Computed values

Q: What does r2SCAN+rVV10 give for monoclinic GaRb₃S₃ (C2/m)?
A: The n-type DOS effective mass is 0.34 m0, the N_c at 300 K is 5e+18 cm⁻³, the splitting between the lowest and second-lowest conduction bands is 0.88 eV, the hole effective mass is 6.7 m0, the hole DOS effective mass is 5.9 m0 and the VB effective density of states at 300 K is 3.6e+20 cm⁻³.

Q: What does r2SCAN+rVV10 give for rhombohedral UDy₃Rb₃S₈ (R-3m)?
A: The n-type DOS effective mass is 6.7 m0, the N_c at 300 K is 4.4e+20 cm⁻³, the spacing of the two lowest conduction bands in the spin channel of the CBM is 0.03 eV, the hole effective mass is 15 m0, the hole DOS effective mass is 7.8 m0 and the VB effective density of states at 300 K is 5.4e+20 cm⁻³.

Task: estimate the r2SCAN+rVV10 result for hexagonal PuHBr₂ (P6₃/mmc).
Answer: n-type DOS effective mass 20 m0, N_c at 300 K 2.2e+21 cm⁻³, spacing of the two lowest conduction bands in the spin channel of the CBM 0.00 eV, hole effective mass 26 m0, hole DOS effective mass 17 m0 and VB effective density of states at 300 K 1.8e+21 cm⁻³

Q: What does r2SCAN give for CdSO₃-II?
A: The n-type DOS effective mass is 1.1 m0, the N_c at 300 K is 2.8e+19 cm⁻³, the splitting between the lowest and second-lowest conduction bands is 0.22 eV, the hole effective mass is 3.3 m0, the hole DOS effective mass is 3.1 m0 and the VB effective density of states at 300 K is 1.4e+20 cm⁻³.

Task: estimate the r2SCAN+rVV10 result for orthorhombic Sn₃O₂F₂ (Pnma).
Answer: n-type DOS effective mass 2.2 m0, N_c at 300 K 8e+19 cm⁻³, splitting between the lowest and second-lowest conduction bands 0.00 eV, hole effective mass 1.9 m0, hole DOS effective mass 4.8 m0 and VB effective density of states at 300 K 2.6e+20 cm⁻³

Q: What does r2SCAN+U give for monoclinic TaCrLaCaO₆ (Pc)?
A: The n-type DOS effective mass is 3.4 m0, the N_c at 300 K is 1.6e+20 cm⁻³, the spacing of the two lowest conduction bands in the spin channel of the CBM is 0.00 eV, the hole effective mass is 15 m0, the hole DOS effective mass is 15 m0 and the VB effective density of states at 300 K is 1.4e+21 cm⁻³.

Task: estimate the r2SCAN+U result for ZnFeSi4O10 (P4/ncc).
Answer: n-type DOS effective mass 0.70 m0, N_c at 300 K 1.5e+19 cm⁻³, spacing of the two lowest conduction bands in the spin channel of the CBM 0.04 eV, hole DOS effective mass 29 m0, VB effective density of states at 300 K 4e+21 cm⁻³ and ΔE to next VB (same spin) 0.00 eV

Task: estimate the r2SCAN+rVV10 result for RbInPo2 (I4/mcm).
Answer: n-type DOS effective mass 0.26 m0, N_c at 300 K 3.3e+18 cm⁻³, splitting between the lowest and second-lowest conduction bands 1.73 eV, hole effective mass 0.73 m0, hole DOS effective mass 2.0 m0 and VB effective density of states at 300 K 7.3e+19 cm⁻³

Task: estimate the r2SCAN result for orthorhombic NbLi₃O₄ (Pmn2₁).
Answer: n-type DOS effective mass 7.9 m0, N_c at 300 K 5.6e+20 cm⁻³, splitting between the lowest and second-lowest conduction bands 0.00 eV, hole effective mass 6.4 m0, hole DOS effective mass 13 m0 and VB effective density of states at 300 K 1.2e+21 cm⁻³

Q: What does r2SCAN+U give for monoclinic NbFeO₃F (P2₁/m)?
A: The n-type DOS effective mass is 6.6 m0, the N_c at 300 K is 4.2e+20 cm⁻³, the spacing of the two lowest conduction bands in the spin channel of the CBM is 0.12 eV, the hole effective mass is 43 m0, the hole DOS effective mass is 24 m0 and the VB effective density of states at 300 K is 3e+21 cm⁻³.

Task: estimate the r2SCAN result for monoclinic MoNp₂Na₃N₆ (C2/m).
Answer: n-type DOS effective mass 7.1 m0, N_c at 300 K 4.8e+20 cm⁻³, spacing of the two lowest conduction bands in the spin channel of the CBM 0.04 eV, hole effective mass 0.43 m0, hole DOS effective mass 4.7 m0 and VB effective density of states at 300 K 2.5e+20 cm⁻³

Q: What does r2SCAN+rVV10 give for triclinic C₁₂H₈Br₂N₄Ni (P-1)?
A: The n-type DOS effective mass is 3.2 m0, the N_c at 300 K is 1.5e+20 cm⁻³, the spacing of the two lowest conduction bands in the spin channel of the CBM is 0.02 eV, the energy distance to the bottom of the conduction band of opposite spin is 0.05 eV, the hole effective mass is 1.2 m0 and the hole DOS effective mass is 2.2 m0.

Q: What does r2SCAN give for trigonal RhHgRbF₆ (P312)?
A: The n-type DOS effective mass is 1.1 m0, the N_c at 300 K is 2.8e+19 cm⁻³, the splitting between the lowest and second-lowest conduction bands is 0.88 eV, the hole effective mass is 45 m0, the hole DOS effective mass is 37 m0 and the VB effective density of states at 300 K is 5.6e+21 cm⁻³.

Q: What does r2SCAN+U+rVV10 give for monoclinic FeLiKCl₅ (C2/c)?
A: The n-type DOS effective mass is 22 m0, the N_c at 300 K is 2.7e+21 cm⁻³, the spacing of the two lowest conduction bands in the spin channel of the CBM is 0.00 eV, the hole effective mass is 12 m0, the hole DOS effective mass is 8.8 m0 and the VB effective density of states at 300 K is 6.6e+20 cm⁻³.

Task: estimate the r2SCAN+rVV10 result for triclinic C₁₈H₃₀N₈NiO₁₀ (P-1).
Answer: n-type DOS effective mass 6.0 m0, N_c at 300 K 3.7e+20 cm⁻³, spacing of the two lowest conduction bands in the spin channel of the CBM 0.26 eV, energy distance to the bottom of the conduction band of opposite spin 0.00 eV, hole effective mass 38 m0 and hole DOS effective mass 8.0 m0

Q: What does r2SCAN give for trigonal Tc₂AgLiO₈ (P-3m1)?
A: The n-type DOS effective mass is 11 m0, the N_c at 300 K is 9.1e+20 cm⁻³, the splitting between the lowest and second-lowest conduction bands is 0.03 eV, the hole effective mass is 11 m0, the hole DOS effective mass is 19 m0 and the VB effective density of states at 300 K is 2.1e+21 cm⁻³.